{"compound": "Ni₂TaLiSb₂", "space_group": "I-42d", "method": "DFT-r2SCAN", "magnetic moment per formula unit [μB]": 0.00}
{"compound": "ZnNa₂Ge₂S₆", "space_group": "Cc", "method": "DFT-r2SCAN", "magnetic moment per formula unit [μB]": 0.00}
{"compound": "Cu4HfGeO8", "space_group": "C2/m", "method": "DFT-r2SCAN", "remark": "another spin order may be lower", "magnetic moment per formula unit [μB]": 4.00}
{"compound": "AlPt₂Zr₂Sb", "space_group": "Pmn2₁", "method": "r2SCAN+D3", "magnetic moment per formula unit [μB]": 0.00}
{"compound": "Pt₂FeNb", "space_group": "P4/mmm", "method": "DFT-PBEsol", "remark": "other calculations of this phase find no net moment", "magnetic moment per formula unit [μB]": 0.94}
{"compound": "Cu4MnCdSn2S8", "space_group": "Amm2", "method": "DFT-HSE06", "remark": "another spin order may be lower", "magnetic moment per formula unit [μB]": 5.00}
{"compound": "Al₄RuCo₂", "space_group": "R3m", "method": "DFT-r2SCAN", "remark": "another spin order may be lower", "magnetic moment per formula unit [μB]": 3.23}
{"compound": "Tl₂S (thallous sulfide)", "space_group": "P6₃/mmc", "method": "HSE06+D3", "magnetic moment per formula unit [μB]": 0.00}